Calculated properties

When RhOF (Pmmn) is calculated with r²SCAN+rVV10, the density ρ is 6.72 g/cc and the E_coh is 4.46 eV per atom.
When In2SbTe (R-3m) is calculated with DFT-r2SCAN, the density ρ is 6.85 g/cc, the E_coh is 2.65 eV per atom and the total DOS at the Fermi energy is 0.243 per eV per atom.
When Ba2Co2O5 (C2/c) is calculated with r²SCAN+U, the density ρ is 5.51 g/cc.
We ran r²SCAN+U on MnSi(BO3)2 (R-3) and found that its density ρ is 3.84 g/cc.
When Li3AlSb2 (I-42d) is calculated with DFT-PBE, the density ρ is 3.56 g/cc, the energy relative to competing phases is -10 meV/atom and the E_coh is 2.77 eV per atom.
We ran DFT-r2SCAN on NbAuAl (P63/mmc) and found that its density ρ is 10.50 g/cc, its E_coh is 4.81 eV per atom and its total DOS at the Fermi energy is 0.58 per eV per atom.
When ScIr2B2 (P31) is calculated with DFT-r2SCAN, the density ρ is 12.58 g/cc, the energy relative to competing phases is 162 meV/atom, the E_coh is 6.78 eV per atom and the total DOS at the Fermi energy is 0.48 per eV per atom.
We ran DFT-r2SCAN on PdSn2 (I4/mcm) and found that its density ρ is 9.04 g/cc, its energy relative to competing phases is 71 meV/atom, its E_coh is 3.81 eV per atom and its total DOS at the Fermi energy is 0.41 per eV per atom.
When Na2SeI6 (R-3) is calculated with r²SCAN+rVV10, the density ρ is 4.52 g/cc, the energy relative to competing phases is 40 meV/atom and the E_coh is 2.14 eV per atom.
When Na2Pd(CN)4 (P-1) is calculated with DFT-r2SCAN, the density ρ is 2.26 g/cc, the energy relative to competing phases is 136 meV/atom and the E_coh is 5.21 eV per atom.
When CoNi (P63/mmc) is calculated with DFT-r2SCAN, the density ρ is 9.23 g/cc, the E_coh is 4.67 eV per atom and the total DOS at the Fermi energy is 1.01 per eV per atom.
When Ca2SnH2 (I4/mmm) is calculated with DFT-r2SCAN, the density ρ is 3.51 g/cc, the energy relative to competing phases is -2 meV/atom, the E_coh is 3.12 eV per atom and the total DOS at the Fermi energy is 0.11 per eV per atom.
We ran DFT-PBE on HfIr (F-43m) and found that its density ρ is 11.64 g/cc, its E_coh is 6.64 eV per atom and its total DOS at the Fermi energy is 1.20 per eV per atom.
We ran r²SCAN+rVV10 on RbBa2Pt (P3m1) and found that its density ρ is 4.22 g/cc, its E_coh is 3.32 eV per atom and its total DOS at the Fermi energy is 0.59 per eV per atom.
We ran DFT-r2SCAN on SrCdIn (Pnma) and found that its density ρ is 5.96 g/cc, its energy relative to competing phases is 9 meV/atom, its E_coh is 2.27 eV per atom and its total DOS at the Fermi energy is 0.45 per eV per atom.
When Cr2Te2BrCl (Pmm2) is calculated with r²SCAN+rVV10, the density ρ is 5.16 g/cc, the energy relative to competing phases is 36 meV/atom, the E_coh is 3.36 eV per atom and the total DOS at the Fermi energy is 0.19 per eV per atom.